- MnZnSSe in R3m: DFT (PBEsol) (remark: not the ground state) volume of the unit cell (hexagonal axes, 12 atoms) 207.5 Å³
- B2NAs in P-4m2: GFN1-xTB (tight binding) volume of the unit cell 38.25 Å³, number of formula units Z 1
- SnMgO2 in P21/m: vdW-DF-cx volume of the unit cell 130.7 Å³, number of atoms in the cell 8
- C10H4N2S2 in P21/c: r2SCAN+rVV10 volume of the unit cell 433.9 Å³, number of formula units Z 2
- TiGeSi in Fdd2: PET-OMAD-S (machine-learned potential) volume of the unit cell (24 atoms) 350.9 Å³
- Cu5NiTb in Pnma: DFT (PBE) volume of the unit cell (Z = 4) 400.1 Å³
- IrMoTa2 in P4/mmm: hybrid DFT (HSE06) volume of the unit cell (Z = 1) 65.14 Å³, volume per atom 16.29 Å³
- InAu in P4/nmm: DFT (PBEsol) volume of the unit cell (4 atoms) 82.79 Å³, volume per atom 20.70 Å³
- Sn2Sr in P-3m1: DFT (r2SCAN) volume of the unit cell (Z = 1) 99.30 Å³, volume per atom 33.10 Å³
- B2NP in Amm2: PET-OMat-S+D3(BJ) (machine-learned potential) volume of the unit cell (24 atoms) 289.3 Å³
- In4Fe3Mn in P4/mmm: r2SCAN+rVV10 (remark: doubtful: it relaxed to a cell whose proportions differ from the given one's by over 8%) volume of the unit cell (Z = 1) 135.6 Å³
- RuAl2 in I4/mmm: DFT (PBE) volume of the unit cell 84.33 Å³, number of atoms in the cell 6
- NbTiTe3 in Cm: r2SCAN+rVV10 volume of the unit cell (Z = 4) 510.6 Å³
- Mg2Zn3Se4Te in R3m: hybrid DFT (HSE06) volume of the unit cell (hexagonal axes) 770.4 Å³, number of formula units Z 3, volume per atom 25.68 Å³
- PtMo in Pmma: PET-OMat-S (machine-learned potential) volume of the unit cell 61.42 Å³, number of formula units Z 2, volume per atom 15.36 Å³
- ordered Sn0.25Si0.75O2 in P3m1: DFT (r2SCAN) volume of the unit cell 232.3 Å³, number of atoms in the cell 12, volume per atom 19.36 Å³
- SmYO2Br2 in Imma: hybrid DFT (HSE06) (remark: doubtful: it relaxed to a cell whose proportions differ from the given one's by over 8%) volume of the unit cell 546.4 Å³, number of atoms in the cell 24
- ZrS2 in Fm-3m: PET-OMAD-S (machine-learned potential) volume of the unit cell 235.3 Å³, number of atoms in the cell 12
- Ni2CuCo in P2/m: MACE-MPA-0 (machine-learned potential) volume of the unit cell (8 atoms) 89.16 Å³
- AlGaSeS in P3m1: rev-vdW-DF2 volume of the unit cell 93.40 Å³, number of formula units Z 1
- Ti2PbCaO6 in Pmm2: MACE-MPA-0 (machine-learned potential) (remark: doubtful: it relaxed to a cell whose proportions differ from the given one's by over 8%) volume of the unit cell 138.0 Å³, number of atoms in the cell 10
- ZnAgPS2O2 in C2: LAK volume of the unit cell 257.7 Å³, number of formula units Z 2
- Pd5Fe4 in I4/mmm: DFT (PBEsol) volume of the unit cell 241.0 Å³, number of atoms in the cell 18
- ordered Cd0.6Hg0.4S in R3m: Stillinger-Weber (force field) volume of the unit cell (hexagonal axes, 30 atoms) 748.6 Å³, volume per atom 24.95 Å³
- pekovite (SrSi2B2O8): DFT (r2SCAN) volume of the unit cell 578.2 Å³, number of atoms in the cell 52, volume per atom 11.12 Å³
- CdTeAt in C2/m: r2SCAN+rVV10 volume of the unit cell 460.4 Å³, number of atoms in the cell 12
- CaBaAsI in Pmm2: PBEsol+D3(BJ) volume of the unit cell (Z = 1) 178.0 Å³, volume per atom 44.50 Å³
- eta-Ni2W4C: DFT (r2SCAN) volume of the unit cell 1422 Å³, number of atoms in the cell 112
- FeCd4OTe3Se in P1: DFT (PBEsol) volume of the unit cell 270.4 Å³, number of formula units Z 1
- hcp Re in P63/mmc: DFT (r2SCAN) volume of the unit cell (2 atoms) 29.40 Å³, volume per atom 14.70 Å³
- pyrite CoS2: DFT (r2SCAN) volume of the unit cell 168.6 Å³, number of formula units Z 4
- SnCu2Ag in P3m1: PET-OMAD-S (machine-learned potential) volume of the unit cell 65.23 Å³, number of formula units Z 1